First-principles data

SrPdSn<sub>3</sub> (I4mm) was studied in r2SCAN meta-GGA, where its max. phonon frequency equals 192 cm-1, its DOS-weighted average phonon frequency ω<sub>av</sub> equals 105 cm-1, its Debye temperature from the mean phonon frequency equals 201 K, its max. phononic bandgap width equals 9 cm-1, its vibrational energy at 0 K equals 19.4 meV per atom and its mass-specific isochoric heat capacity at 298 K equals 0.221 kJ/(kg K).
Within r2SCAN meta-GGA, Ag<sub>2</sub>AuAsS<sub>4</sub> (I-4) (remark: has imaginary modes; may be too low, without LO-TO splitting) is found to have a max. phonon frequency of 368 cm-1.